Simulation summary

crystal & symmetry & method & remark & result \\
\hline
HfZr2O & P63/mmc & DFT-r2SCAN & - & total spin moment 0.00 μB per formula unit \\
orthorhombic CoIrNiAl & No. 47 & WC & another spin order may be lower & net magnetic moment per formula unit 1.37 μB \\
Zr3Be5Zn & P-62m & DFT-PBEsol & - & magnetic moment per formula unit 0.00 μB \\
tetragonal Pd$_{6}$Au$_{2}$Al & No. 136 & DFT-r2SCAN & - & total spin moment 0.00 μB/formula unit \\